Simulation summary

1. TiWO5 (P4/n): r²SCAN+U volume of the unit cell 188.2 Å³, number of atoms in the cell 14
2. SrCu2O2 (I41/amd): DFT-HSE06 volume of the unit cell (20 atoms) 296.0 Å³
3. SnGe3 (Pmn21): DFT-PBE cell volume V 214.4 Å³, number of formula units Z 2, volume per atom 26.80 Å³
4. InNiSn (P42/mmc): PET-OMat-S (machine-learned potential) cell volume V 123.2 Å³, number of atoms in the cell 6
5. MnCoGa4 (P4/mmm): DFT-r2SCAN volume of the conventional unit cell 87.36 Å³, number of atoms in the cell 6, volume per atom 14.56 Å³
6. NbMoAs4 (Cm): DFT-r2SCAN volume of the unit cell (12 atoms) 211.3 Å³, volume per atom 17.61 Å³
7. Ti4Fe2Ir4Pd2ZnGa3 (Fmm2): DFT-r2SCAN cell volume (Z = 4) 892.2 Å³
8. PtSe6Br2 (P-1): rVV10 cell volume 246.9 Å³, number of formula units Z 1
9. zincblende InN: GFN1-xTB (tight binding) cell volume V (8 atoms) 139.4 Å³
10. ScInN2 (R3m): DFT-PBE volume of the unit cell (hexagonal axes) 184.0 Å³, number of formula units Z 3
11. TiC (Cmmm): PET-OMat-S (machine-learned potential) volume of the conventional unit cell 42.55 Å³, number of formula units Z 2
12. La2TiZnSb2O2 (P-4m2): GAM cell volume 178.7 Å³, number of atoms in the cell 8
13. Li6Au3Tl (P21/m): DFT-r2SCAN unit-cell volume (Z = 2) 324.0 Å³
14. LiCNS (P63mc): PET-MAD-S 1.6 (machine-learned potential) cell volume 164.0 Å³, number of formula units Z 2
15. NaBiS2 (Fddd): DFT-PBEsol unit-cell volume (Z = 8) 733.7 Å³, volume per atom 22.93 Å³
16. HfTi3SiC2 (Cmcm): DFT-PBEsol conventional cell volume 366.8 Å³, number of atoms in the cell 28
17. Hf5Sn3 (P63/mcm): DFT-r2SCAN conventional cell volume (16 atoms) 349.1 Å³, volume per atom 21.82 Å³
18. Mg4S2SeTe (P4mm): AM05 cell volume V 168.1 Å³, number of formula units Z 1, volume per atom 21.01 Å³
19. IrAu3 (Pm-3m): MS2 unit-cell volume 65.20 Å³, number of formula units Z 1, volume per atom 16.30 Å³
20. HfTiPd2Cu2Al2 (P-4m2): PET-MAD-S 1.6 (machine-learned potential) unit cell volume 118.9 Å³, number of formula units Z 1
21. ordered Hf0.5Zr0.5O2 (Pc): PET-OMat-S+D3(BJ) (machine-learned potential) unit cell volume 134.7 Å³, number of atoms in the cell 12
22. CsNaF3 (Pm-3m): PET-MAD-S 1.6 (machine-learned potential) unit cell volume 88.93 Å³, number of formula units Z 1
23. Ag3CuAu2Sn2 (Amm2): DFT-r2SCAN cell volume V 291.3 Å³, number of formula units Z 2
24. LiTa2NbO8 (Cm): DFT-r2SCAN volume of the unit cell (Z = 2) 319.5 Å³, volume per atom 13.31 Å³